Computed values

Compound; Symmetry; Method; Wavelength (dip in reflectance) [nm]; Reflectance (dip in reflectance) [%]
hexagonal Cu3Zn4; P63/m, hexagonal; r²SCAN; 490; 31